DFT results

r2SCAN+rVV10 predicts that tetragonal SrNiBi2 in #129 has a Bader volume averaged over Sr sites of 19.8 Å^3, a Bader volume averaged over Ni sites of 16.6 Å^3 and a Bader volume averaged over Bi sites of 36.1 Å^3.
r2SCAN predicts that MgPd3Sb in P2/m has a Bader volume averaged over Mg sites of 5.7 Å^3, a Bader volume averaged over Pd sites of 20.6 Å^3 and a Bader volume averaged over Sb sites of 23.4 Å^3.
r2SCAN+rVV10 gives cubic Na8SnSb4 in #227 a Bader volume averaged over Na sites of 11.6 Å^3, a Bader volume averaged over Sn sites of 27.3 Å^3 and a Bader volume averaged over Sb sites of 66.2 Å^3.
r2SCAN+rVV10 predicts that tetragonal BaAu2P in #119 has a Bader volume averaged over Ba sites of 24.8 Å^3, a Bader volume averaged over Au sites of 27.1 Å^3 and a Bader volume averaged over P sites of 17.9 Å^3.
r2SCAN+rVV10 gives trigonal Cs3Ag2CaCl9 in #164 a Bader volume averaged over Cs sites of 36.3 Å^3, a Bader volume averaged over Ag sites of 15.8 Å^3, a Bader volume averaged over Ca sites of 12.6 Å^3 and a Bader volume averaged over Cl sites of 29.7 Å^3.
r2SCAN gives hexagonal Hf6NiSn2 in #189 a Bader volume averaged over Hf sites of 18.1 Å^3, a Bader volume averaged over Ni sites of 20.5 Å^3 and a Bader volume averaged over Sn sites of 28.4 Å^3.
r2SCAN gives hexagonal Hf4GaAlC2 in #187 a Bader volume averaged over Hf sites of 13.9 Å^3, a Bader volume averaged over Ga sites of 23.7 Å^3, a Bader volume averaged over Al sites of 24.2 Å^3 and a Bader volume averaged over C sites of 13.8 Å^3.
r2SCAN+rVV10 gives monoclinic Ca6Se5 in #12 a Bader volume averaged over Ca sites of 15.5 Å^3 and a Bader volume averaged over Se sites of 38.4 Å^3.
r2SCAN predicts that Zr3Zn2 in C2/m has a Bader volume averaged over Zr sites of 18.6 Å^3 and a Bader volume averaged over Zn sites of 20.9 Å^3.
r2SCAN+rVV10 predicts that Cd(PF6)Cl in P1 has a Bader volume averaged over Cd sites of 16.0 Å^3, a Bader volume averaged over P sites of 2.2 Å^3, a Bader volume averaged over Cl sites of 28.4 Å^3 and a Bader volume averaged over F sites of 13.2 Å^3.
r2SCAN gives CsKCeF6 in P-31c a Bader volume averaged over Cs sites of 38.3 Å^3, a Bader volume averaged over K sites of 20.2 Å^3, a Bader volume averaged over Ce sites of 16.0 Å^3 and a Bader volume averaged over F sites of 18.9 Å^3.
r2SCAN+rVV10 gives hexagonal GaAlTe2 in #187 a Bader volume averaged over Ga sites of 20.0 Å^3, a Bader volume averaged over Al sites of 11.7 Å^3 and a Bader volume averaged over Te sites of 44.2 Å^3.
r2SCAN+rVV10 predicts that orthorhombic C8H8Cl4N4Zn in #63 has a Bader volume averaged over Zn sites of 12.2 Å^3, a Bader volume averaged over C sites of 9.0 Å^3, a Bader volume averaged over N sites of 13.7 Å^3, a Bader volume averaged over H sites of 3.9 Å^3 and a Bader volume averaged over Cl sites of 31.6 Å^3.
r2SCAN gives LaPt2In7 in I4/mmm a Bader volume averaged over La sites of 22.8 Å^3, a Bader volume averaged over Pt sites of 25.9 Å^3 and a Bader volume averaged over In sites of 23.3 Å^3.
r2SCAN gives hexagonal Ti6FeSb2 in #189 a Bader volume averaged over Ti sites of 12.7 Å^3, a Bader volume averaged over Fe sites of 22.4 Å^3 and a Bader volume averaged over Sb sites of 29.1 Å^3.
r2SCAN predicts that Hf3C2P in P63/mmc has a Bader volume averaged over Hf sites of 11.8 Å^3, a Bader volume averaged over C sites of 14.6 Å^3 and a Bader volume averaged over P sites of 21.0 Å^3.